ordered Cd₀.₂₅Zn₀.₇₅Se₀.₅Te₀.₅ (Pmm2) by TASK -> hole mass (harmonic mean over directions) 0.337 m_e
Mg5AsP7 (Cm) by GGA-PBEsol -> hole mass (harmonic mean over directions) 0.427 m_e, shear modulus (Hill average) 44.22 GPa, Young's modulus (Hill average) 108.6 GPa, Poisson's ratio (Hill average) 0.227, longitudinal speed of sound in a polycrystal 6.600 km/s
cristobalite-type germanium(IV) oxide (P4₁2₁2) by r²SCAN -> hole mass (harmonic mean over directions) 2.604 m_e
ordered Sc₀.₂Al₀.₈N (Immm), biaxial ε_∥ = -2.4%, (001) plane by LAK -> hole mass (harmonic mean over directions) 0.525 m_e, energy relative to the unstrained cell 21.49 meV/atom, mean in-plane stress, positive in tension -16.66 GPa
PbSi₇C₈ (R3m) by r²SCAN -> hole mass (harmonic mean over directions) 0.631 m_e
monoclinic SrBiO₃, +3% biaxial (010) strain at constant perpendicular cell length by r²SCAN (remark: doubtful) -> hole mass (harmonic mean over directions) 0.972 m_e
silicon(IV) oxide (P1), under uniaxial strain of +1% in the [100] direction by r²SCAN (remark: doubtful) -> hole mass (harmonic mean over directions) 4.633 m_e
ordered MgS₀.₂Te₀.₂Se₀.₆ (Cm) by TASK -> hole mass (harmonic mean over directions) 0.707 m_e
Ni₂SnO₄ (Fd3̄m) by r²SCAN (remark: not the ground state) -> hole mass (harmonic mean over directions) 2.046 m_e, largest spin moment on one atom 1.673 μB
SnSi2P3 (P1) by r2SCAN+rVV10 -> hole mass (harmonic mean over directions) 0.367 m_e, energy of mixing from SiP and SnP in the R3m structure 21.32 meV/atom
LiGaSSe (I2₁2₁2₁) by r2SCAN+SOC -> hole mass (harmonic mean over directions) 0.559 m_e
S (C2/c), +3% shear strain between [010] and [001] by r2SCAN+D3(BJ) -> hole mass (harmonic mean over directions) 0.459 m_e, energy relative to the unstrained cell 0.819 meV/atom, shear stress 0.353 GPa
CdBiAsO₅ (P1̄) by DFT-LDA (remark: doubtful) -> hole mass (harmonic mean over directions) 2.352 m_e
Au₂ZnSiSe₄ (I4̄) by HLE16 (remark: doubtful) -> hole mass (harmonic mean over directions) 0.427 m_e
CuAlSiSe₄ (I4̄) by r²SCAN (remark: doubtful) -> hole mass (harmonic mean over directions) 1.042 m_e
Sr₂AuP (R3m) by TASK (remark: doubtful) -> hole mass (harmonic mean over directions) 1.682 m_e